Simulation summary

crystal	space group	method	result
RbK2Ag3Bi2	R-3m	r²SCAN+rVV10	electron mass m* in the basal (ab) plane 0.18 m_0; conduction-band effective mass along c 1.6 m_0
RaZnPH	P3m1, No. 156	r²SCAN	electron mass m* in the basal (ab) plane 0.15 m_0; conduction-band effective mass along c 2.2 m_0
CsCeMnO3	Cmcm, No. 63	r²SCAN+U	electron mass parallel to the b-axis 0.43 m_0; conduction-band effective mass along c 0.44 m_0; electron effective mass along [100] 0.47 m_0
manganese thiophosphate	P21/c, No. 14	r²SCAN	effective electron mass at 5° to the c direction 0.96 m_0; electron eff. mass (5° off the (100) normal) 3.5 m_0; electron mass parallel to the b-axis 6.2 m_0
CrV3O8	Cm, No. 8	r²SCAN+U	electron mass parallel to the b-axis 0.93 m_0; electron effective mass at 25° from c* 6.6 m_0; conduction-band effective mass along the [10−1] axis 26 m_0
C5H6AgN3O2	Fdd2, No. 43	r²SCAN+rVV10	electron effective mass along [100] 2.3 m_0; conduction-band effective mass along c 4.4 m_0
ordered InBr0.8Cl0.2	R-3m, No. 166	r²SCAN+rVV10	electron mass m* in the basal (ab) plane 0.34 m_0; conduction-band effective mass along c 0.21 m_0
Cs4OBrF	P21/m, No. 11	r²SCAN+rVV10	electron mass parallel to the b-axis 0.41 m_0; electron eff. mass (10° off the (100) normal) 0.45 m_0; effective electron mass at 10° to the c direction 0.51 m_0